First-principles data

compound & symmetry & case & functional & result \\
\hline
Al$_2$As$_5$Ga$_2$In & Cm, No. 8 & biaxially strained by -1.2% in the (010) plane & r2SCAN & E$_{strained}$ − E$_{unstrained}$ 3.291 meV per atom; direction-averaged in-plane stress σ$_{ip}$ (positive for tension) -1.862 GPa \\
N$_2$Nb$_3$ & R-3c, No. 167 & - & r2SCAN & superconducting energy gap 1.2 meV; relative spread of the superconducting gap 19 %; superconducting London penetration depth 66 nm; ξ 36 nm; electronic specific heat coefficient γ including electron-phonon enhancement 11 mJ/(K² mol of formula units); sum of the spin-up and spin-down DOS at the Fermi energy 0.54 per eV per atom \\